We ran r2SCAN meta-GGA on MgMnP [Pnma] and found that its field gradient Vzz (Mg) is -0.90 ×10²¹ V/m², its field gradient's asymmetry (Mg) is 0.33, its quadrupole coupling size (Mg) is 4.31 MHz, its highest NQR line (Mg) is 1.27 MHz, its field gradient Vzz (Mn) is 1.98 ×10²¹ V/m² and its field gradient's asymmetry (Mn) is 0.41.

We ran r2SCAN meta-GGA on orthorhombic Hf5Co6Al intermetallic [Immm, No. 71] and found that its volume is 15.2 Å³ per atom.

When orthorhombic tin sulfide (SnS) [Amm2, No. 38] is calculated with r2SCAN+rVV10, the interband ε2 (3 eV) is 16 and the interband ε2 (5 eV) is 8.5.

We ran r2SCAN+rVV10 on orthorhombic AsAuTe [Ima2, No. 46] and found that its unscreened plasma energy of free electrons is 4.24 eV, its least unscreened plasma energy over polarisations is 2.36 eV, its lowest plasmon is 17.21 eV, its sunlight absorbed by an opaque piece is 47 % and its width of hyperbolic range is 0.00 eV.

We ran r2SCAN meta-GGA on trigonal CHf4NSi2 [P-3m1, No. 164] and found that its elastic constant C33 is 324.7 GPa, its elastic constant C44 is 145.1 GPa, its Poisson's ratio (Hill average) is 0.245, its longitudinal speed of sound in a polycrystal is 5.465 km/s, its transverse speed of sound in a polycrystal is 3.177 km/s and its elastic Debye temperature is 424.6 K.

We ran r2SCAN meta-GGA on orthorhombic calcium nickel silicide (Ca3Ni3Si2) [Pnma, No. 62] and found that its formation energy is -0.51 eV per atom.

We ran r2SCAN meta-GGA on monoclinic Ba2F6OSn [Cc, No. 9] and found that its strongest Raman line is 513 cm-1, its strongest Raman line percent of area is 28, its strongest Raman line efficiency is 34 ×10⁻⁹ per cm per sr, its total Raman efficiency is 120 ×10⁻⁹ per cm per sr and its mean electronic permittivity is 2.52.

We ran DFT (PBEsol) on tetragonal AgGa6Sn intermetallic [P4/mmm, No. 123] and found that its formation energy is 0.03 eV per atom.

We ran r2SCAN meta-GGA on BiSc3N2 [P63/mmc] and found that its permittivity at 633 nm (ε1) is -4.0 and its permittivity at 633 nm (ε2) is 9.2.

When Sr3TeO6 [R-3] is calculated with r2SCAN meta-GGA, the hole mass (in the ab plane) is 2.6 m_e and the hole mass (along c) is 3.1 m_e.

We ran r2SCAN meta-GGA on hexagonal Sr2YZn6 intermetallic [P6/mmm, No. 191] and found that its field gradient Vzz (Zn) is 6.69 ×10²¹ V/m², its field gradient's asymmetry (Zn) is 0.27, its quadrupole coupling size (Zn) is 19.7 MHz and its highest NQR line (Zn) is 5.84 MHz.

When monoclinic indium gallium aluminum oxide (InGa2AlO6) [C2/c, No. 15] is calculated with r2SCAN meta-GGA, the percent change of axes for 1 percent of volume (a) is 0.43, the percent change of axes for 1 percent of volume (b) is 0.38 and the percent change of axes for 1 percent of volume (c) is 0.21.

When a (110)-oriented rocksalt OSr surface (terminated by a half layer of OSr over OSr, from the bulk band edges) is calculated with HSE06 hybrid DFT, the surface electron affinity is -0.17 eV. Experiment gives OSr (Fm-3m) a surface electron affinity of 1 eV.

We ran r2SCAN meta-GGA on tetragonal AgO and found that its net magnetic moment is 0.00 μB per atom.

We ran r2SCAN meta-GGA on NbP [I41md] (remark: metallic, and in good metals electrons carry most of the heat) and found that its bulk over shear modulus is 1.67, its longitudinal sound speed is 7.38 km/s, its transverse sound speed is 4.26 km/s, its mean sound speed is 4.73 km/s, its Debye temperature is 559 K and its minimum lattice thermal conductivity is 1.4 W/(m K).

When cubic MnCoNiMg intermetallic [F-43m, No. 216] is calculated with HSE06 hybrid DFT, the net magnetic moment is 1.50 μB per atom.